Calculations on TiPt₂S₃Se₃ (space group P3m1) ((0001) biaxial strain, ε = -1.5%) with rVV10 yield a lowest q = 0 optical phonon frequency ν_opt (minus sign if imaginary) of 20.38 cm^-1.
With PET-MAD-S 1.6 (machine-learned potential), we obtain for TaMo6 (space group I4/mmm) a lowest q = 0 optical phonon frequency ν_opt (minus sign if imaginary) of 78.82 cm^-1.
With HSE06, we obtain for K₃BiSe₄ (space group Cmmm) a lowest q = 0 optical phonon frequency ν_opt (minus sign if imaginary) of 33.55 cm^-1.
With PET-OMat-S (machine-learned potential), we obtain for MgCdGe₂As₄ (space group I4̄) (external pressure of 1 GPa) a lowest q = 0 optical phonon frequency ν_opt (minus sign if imaginary) of 49.03 cm^-1.
Calculations on černýite (CCdTS) (uniaxially strained by +2.4% along [001]) with PET-OMAD-S (machine-learned potential) yield a lowest q = 0 optical phonon frequency ν_opt (minus sign if imaginary) of 61.42 cm^-1.
With PBEsol, we obtain for ordered PbSe₀.₅Te₀.₅ (space group R3̄m) ((0001) biaxial strain, ε = +1.5%) a lowest q = 0 optical phonon frequency ν_opt (minus sign if imaginary) of 30.23 cm^-1.
With r2SCAN, we obtain for VNbMoP₃ (space group R3) a lowest q = 0 optical phonon frequency ν_opt (minus sign if imaginary) of 202.7 cm^-1.
With PBEsol, we obtain for cubic cadmium(II) fluoride (uniaxially strained by -1.5% along [111]) a lowest q = 0 optical phonon frequency ν_opt (minus sign if imaginary) of 212.6 cm^-1.